First-principles data

vanadyl phosphate (VO(PO₄)) (C2/m) | HSE06 | calculated bandgap in the monolayer limit 3.30 eV
Sb₂SeS₂ (R3̄m) | HSE06 | calculated bandgap in the monolayer limit 1.23 eV
C₄H₈AgNO₂S (P2₁2₁2₁) | HSE06 | calculated bandgap in the monolayer limit 4.62 eV
IrRuBa₂Si₂ (P4̄m2) | r2SCAN+rVV10 | calculated bandgap in the monolayer limit 0.00 eV